Sc<sub>2</sub>CF<sub>2</sub> (P-3m1)
functional: r2SCAN+rVV10
effective mass of electrons in the (001) plane: 0.52 mₑ
electron mass parallel to the c-axis: 1.5 mₑ

SrMgRh<sub>2</sub>Ga<sub>2</sub> (P-3m1)
functional: DFT (r2SCAN)
E<sub>form</sub>: -0.67 eV/atom

Mg<sub>2</sub>Au<sub>4</sub>ZnIn (R-3m)
functional: DFT (r2SCAN)
L*: 93
redness (a*): -2
CIELAB b*: -1
C*: 2

Ca(H<sub>2</sub>PO<sub>4</sub>)<sub>2</sub>·H<sub>2</sub>O (P-1)
functional: r2SCAN+rVV10
electric field gradient V<sub>zz</sub> at Ca: 1.99 ×10²¹ V/m²
EFG asymmetry parameter η at the Ca site: 0.57
Ca NQCC (absolute value): 1.96 MHz
frequency of the uppermost Ca NQR line: 0.405 MHz

YCo<sub>2</sub>NiGa<sub>4</sub> (R-3m)
functional: hybrid DFT (HSE06)
D(E) averaged from about 0.2 eV below to about 0.2 eV above E<sub>F</sub>: 0.372 states/eV per atom
G<sub>VRH</sub>: 60.79 GPa
Young's modulus (Voigt–Reuss–Hill average): 156.1 GPa
C<sub>11</sub>: 240.9 GPa
C<sub>12</sub>: 100.2 GPa
C<sub>13</sub>: 68.16 GPa

YScCu<sub>2</sub>Sn<sub>2</sub> (P3m1)
functional: DFT (r2SCAN)
mean Bader basin volume V<sub>Bader</sub> of Y: 16.0 Å³
mean Bader basin volume V<sub>Bader</sub> of Sc: 12.2 Å³
mean Bader basin volume V<sub>Bader</sub> of Cu: 18.3 Å³
mean Bader basin volume V<sub>Bader</sub> of Sn: 28.5 Å³

Y2Sc3S6 (C2/m)
functional: DFT (r2SCAN)
single-crystal elastic constant C46: 22.1 GPa

Cs1 Ga1 P4 Si3(001) slab (P2<sub>1</sub>/m, #11), atoms: as cut
functional: r2SCAN+rVV10
surface ionization energy (IE) calculated with a semilocal XC functional: 1.16 eV
surface EA (semi-local DFT): -0.45 eV